DFT results

Compound & Symmetry & expt. & Theory & Formation energy [eV atom⁻¹] \\
\hline
chalcopyrite ZnSiP₂ & I4̄2d, no. 122 & formation enthalpy = -123.9 kJ/mol & vdW-DF2 & -0.35 \\
intermetallic TbMn₄Al₈ & I4/mmm, no. 139 & - & r2SCAN & -0.37 \\
thallium indium selenide (Tl₂InSe₃) & C2/c, no. 15 & - & r2SCAN+rVV10 & -0.50 \\
orthorhombic perovskite AlScO₃ & - & - & SevenNet-0+D3(BJ) (machine-learned potential) & -3.41 \\